Calculated properties

At the r²SCAN level, D023 MnPd3 [I4/mmm] (remark: not the ground state) shows a net moment per formula unit of 5.06 μB.
According to r²SCAN, Ru<sub>2</sub>Ge [Pnma, #62] has a net moment per formula unit of 0.00 μB.
According to HSE12s, MnCo3Pd2Ni2 [P-4m2] (remark: another spin order may be lower) has a net moment per formula unit of 12.28 μB.
At the r²SCAN level, Na2AlBO4 [I-4] shows a net moment per formula unit of 0.00 μB.
According to OFR2, CoPtCu [Imm2, #44] (remark: another spin order may be lower) has a net moment per formula unit of 2.19 μB.
According to r²SCAN, Hf4CN [Imma] has a net moment per formula unit of 0.00 μB.
At the r2SCAN+rVV10 level, Zr<sub>3</sub>Ti<sub>2</sub>Ga<sub>3</sub> [P6<sub>3</sub>/mcm, #193] (remark: the magnetic order is undecided) shows a net moment per formula unit of 1.8 μB.
At the r²SCAN level, ZrTi<sub>2</sub>PtN [P4/mmm, #123] shows a net moment per formula unit of 0.16 μB.
At the r²SCAN level, VOsSi [Pnma, #62] shows a net moment per formula unit of 0.00 μB.
According to r2SCAN+rVV10, Na2Sr3YCuZn4Si5 [R3m] has a net moment per formula unit of 0.00 μB.
At the GGA-PBEsol level, CrCo<sub>7</sub>Rh [Imm2, #44] (remark: doubtful; another spin order may be lower) shows a net moment per formula unit of 7.40 μB.
According to r²SCAN, FeNi<sub>2</sub>Au [Pmmm, #47] has a net moment per formula unit of 4.53 μB.
According to HSE, InV2O6 [Cm] (remark: the magnetic order is undecided) has a net moment per formula unit of 1.00 μB.
According to r2SCAN+rVV10, dolomite-type MgCd(CO<sub>3</sub>)<sub>2</sub> [R-3, #148] has a net moment per formula unit of 0.00 μB.
According to WC, Ti<sub>2</sub>MnRu [Fm-3m, #225] has a net moment per formula unit of 0.34 μB.
At the r²SCAN level, ThPt<sub>2</sub> [I4/mmm, #139] shows a net moment per formula unit of 0.00 μB.